Calculated properties

Crystal	Space group	Theory	La–Ir nearest-neighbor distance [Å]	Nearest-neighbour In–In distance [Å]	La–In nearest-neighbor distance [Å]
InIrLa3	Cm, #8	DFT (r2SCAN)	2.85	3.05	3.41